Calculated properties

Q: What does r²SCAN+rVV10 give for GaSn2O3(BO3) [Pc]?
A: The unit cell volume (40 atoms) is 460.8 Å³.

Task: estimate the r²SCAN+rVV10 result for SrCaMoO5 [P212121].
Answer: conventional cell volume 446.1 Å³ and number of atoms in the cell 32

Task: estimate the PBEsol result for RbCs2Cu3P2 [R-3m].
Answer: conventional cell volume (hexagonal axes, 24 atoms) 645.3 Å³

Q: What does r2SCAN give for LaYb2N3 [P63/mmc]?
A: The conventional cell volume is 178.9 Å³ and the number of atoms in the cell is 12.

Q: What does PBE+U give for Cu2Mn2OF6 [Fd-3m]?
A: The unit cell volume (88 atoms) is 1104 Å³.

Task: estimate the SevenNet-l3i5 (machine-learned potential) result for Mg2NiO3 [P-3m1].
Answer: unit-cell volume (Z = 1) 56.83 Å³ and volume per atom 9.471 Å³

Q: What does HSE12 give for Ti5Nb4Al [P4/mmm] (remark: doubtful: it relaxed to a cell whose proportions differ from the given one's by over 8%)?
A: The cell volume V is 172.5 Å³ and the number of atoms in the cell is 10.

Q: What does PW91 give for NbW [Cmmm]?
A: The volume of the unit cell (4 atoms) is 68.14 Å³.